Calculated properties

Calculations on interstitial H in 8H-ZnS [P63mc] with r2SCAN with HSE06 band edges yield a (-/+) thermodynamic transition level above the valence band edge of 2.16 eV and a (-/+) thermodynamic transition level below the conduction band edge of 1.23 eV.
With PBEsol, we obtain for vacancy-ordered double perovskite Rb₂SeBr₆ (external pressure of 8 GPa) a volume per atom of 25.0 Å³/atom.
With HSE06, we obtain for NbCo₃Al₂ [P4/mmm] a volume per atom of 12.0 Å³/atom.
With r2SCAN, we obtain for FeNi₄ [I4/m] a mean E_vac for a set of vacancies of 1.59 eV.
Calculations on Ca₆GaN₅ [P6₃/mcm] (at a temperature of 300 K) with r2SCAN yield a frequency at which the normalised accumulated lattice thermal conductivity reaches 50% of 80 cm^-1 and a frequency at which the normalised accumulated lattice thermal conductivity reaches 90% of 218 cm^-1.
Calculations on electrons in KZnAs [P63/mmc] with r2SCAN+SOC yield a peak τ-scaled power factor σS²/τ at 300 K of 2.9 ×10¹⁰ W/(m K² s) and a peak τ-scaled power factor σS²/τ at 900 K of 41 ×10¹⁰ W/(m K² s).
Calculations on YAlC [Cmcm] with r2SCAN+rVV10 yield a Vzz at the Y nucleus of -11.3 ×10²¹ V/m², an asymmetry parameter of the electric field gradient at Y of 0.26, a Vzz at the Al nucleus of 2.35 ×10²¹ V/m², an asymmetry parameter of the electric field gradient at Al of 0.05, an Al quadrupolar coupling constant CQ (absolute value) of 8.35 MHz and a highest Al NQR frequency of 2.50 MHz.
Calculations on BaBi₂S₄ [P-6] with r2SCAN+rVV10 yield a me* of 0.52 m0.
With r2SCAN+SOC, we obtain for SrCaMg2Sn2 [P3m1] (remark: The undoped crystal's own electrons and holes change the coefficient by 10 μV/K or more up to 10²⁰ per cm³ at 300 K, up to 10²⁰ at 600 K and up to 10²⁰ at 900 K, and the second set's often at heavier doping and lower temperature too. Those values, of which some even have their sign reversed, hang on the overlap, and on giving electrons and holes the same relaxation time. r2SCAN can close a real gap. HSE06 gives these bands no gap) a S_undoped(300 K) with DOS scattering of -15 uV/K, a S_undoped(600 K) with DOS scattering of -19 uV/K and a S_undoped(900 K) with DOS scattering of -22 uV/K.
Calculations on spinel-type HgAl₂Se₄ with r2SCAN yield a F_vib(50 K) of 31 meV per atom, a F_vib(100 K) of 26 meV per atom, a F_vib(200 K) of 6 meV per atom, a F_vib(298 K) of -26 meV per atom, a F_vib(600 K) of -164 meV per atom and a F_vib(1000 K) of -407 meV per atom.
Calculations on FeRhAs₆ [C2/m] with r2SCAN yield a bulk modulus of 115 GPa.
With r2SCAN, we obtain for Sc₃ZrPt₂ [Pmc2₁] a Sc 3d contribution to N(EF) in states per eV per Sc atom of 0.87, a Zr 4d contribution to N(EF) in states per eV per Zr atom of 1.02 and a Pt 5d contribution to N(EF) in states per eV per Pt atom of 0.14.
With r2SCAN+rVV10, we obtain for La₄Pd₃Sb₈ [P-4m2] a L* value of 71, a CIE 1976 a* coordinate of 3, a CIELAB b* of 4 and a chroma C* of 5.
With r2SCAN, we obtain for CuPt-ordered InGaP2 [R3m] (at 600 K) a median free path ℓ of the phonons that carry heat of 130 nm, a median vg of heat-carrying phonons of 2.6 km/s and a median phonon lifetime (heat-carrying modes) of 53 ps.
With r2SCAN, we obtain for Ca₆NbO₈ [Fm-3m] an energy above the convex hull of 53 meV per atom, an energy of cohesion of 5.92 eV per atom and a calculated density of 3.58 g cm⁻³.
Calculations on holes in VO(PO4) [P4/n] with r2SCAN+SOC (remark: The holes are so heavy that they may hop rather than move in bands, which the calculation assumes) yield a thermopower at 600 K for a doping level of 1e+18 cm⁻³ of 891 uV/K, a thermopower at 600 K for a doping level of 1e+19 cm⁻³ of 693 uV/K, a thermopower at 600 K for a doping level of 1e+20 cm⁻³ of 494 uV/K and a thermopower at 600 K for a doping level of 1e+21 cm⁻³ of 295 uV/K.
Calculations on C₁₂H₁₂BrIO₂ [P-1] with HSE06 yield a calculated energy gap of 4.42 eV.
With r2SCAN+rVV10, we obtain for La₆CoTe₂ [P-62m] a ρλ along the worst axis of 69.5 ×10⁻¹⁶ Ω m².
Calculations on Pd3Ge [Pm-3m] with r2SCAN yield a L* value of 86, a CIE 1976 a* coordinate of -1, a CIELAB b* of 2 and a chroma C* of 2.
With optB88-vdW, we obtain for Fe_{Li} (3-fold site) in anticotunnite Li₂O (1-in-16 replacement) a total spin moment per cell of 3 μB and a highest spin magnetic moment among all atomic sites of 2.758 μB.
Calculations on Sr2PtAs2 [Immm] with r2SCAN yield a bulk modulus of 62 GPa.
With r2SCAN, we obtain for WOs₃ [P6₃/mmc] a ΔHf of -0.05 eV per atom.
With r2SCAN+rVV10, we obtain for P63/mmc PdTe(0001) on P42/nmc ZrO2(101) a shortest nearest-neighbour distance across the interface of 2.16 Å and an interface dipole Δ of 0.212 eV.
Calculations on Sc2MnCo5B2 [P4/mbm] with r2SCAN (remark: the magnetic order is undecided) yield a magnetization M of 0.00 μ_B/atom.